Ga3Li (Pm-3m)
functional: PBE
cell volume: 67.82 Å³
number of atoms in the cell: 4

orthorhombic Pd2B (Pnnm, orthorhombic)
functional: optPBE-vdW
cell volume V: 78.42 Å³
number of formula units Z: 2
volume per atom: 13.07 Å³

Ga3NSb2 (Imm2)
functional: MACE-MPA-0 (machine-learned potential)
unit cell volume: 271.7 Å³
number of formula units Z: 2

Gd2ZrO5 (C2/c)
functional: HSE06
unit cell volume (32 atoms): 448.3 Å³

zincblende aluminum nitride
functional: r2SCAN
cell volume: 83.92 Å³
number of atoms in the cell: 8
volume per atom: 10.49 Å³

rhombohedral ZnMg4O5 (R-3m, rhombohedral)
functional: MACE-MPA-0 (machine-learned potential)
unit cell volume (hexagonal axes): 292.5 Å³
number of formula units Z: 3

hexagonal Cu2Ta (P6/mmm, hexagonal)
functional: BEEF-vdW
unit cell volume (Z = 1): 42.33 Å³

orthorhombic U2NaO2Br6 (Immm, orthorhombic)
functional: r2SCAN+rVV10
volume of the conventional unit cell (Z = 2): 633.6 Å³
volume per atom: 28.80 Å³

Zr4IrCu (I422)
functional: r2SCAN
conventional cell volume: 233.5 Å³
number of formula units Z: 2

rhombohedral Ge6SnSe8 (R-3, rhombohedral)
functional: r2SCAN+rVV10
volume of the unit cell (hexagonal axes, 45 atoms): 1164 Å³
volume per atom: 25.87 Å³

orthorhombic NbScSr2O6 (Pmm2, orthorhombic)
functional: PBE
unit cell volume (10 atoms): 137.9 Å³

tetragonal IrCeSiN (P4/nmm, tetragonal)
functional: r2SCAN
volume of the unit cell: 128.7 Å³
number of formula units Z: 2
volume per atom: 16.09 Å³

monoclinic Sn5Co2La4 (C2/m, monoclinic)
functional: PBE
unit-cell volume (Z = 2): 578.2 Å³
volume per atom: 26.28 Å³

rhombohedral InRh (R-3m, rhombohedral)
functional: r2SCAN
unit cell volume (hexagonal axes): 99.17 Å³
number of atoms in the cell: 6

PtPd2In3 (P4/mmm)
functional: HSE06
unit cell volume: 105.3 Å³
number of formula units Z: 1

monoclinic La3B2C2O2 (C2/m, monoclinic)
functional: AM05
volume of the unit cell (18 atoms): 261.7 Å³
volume per atom: 14.54 Å³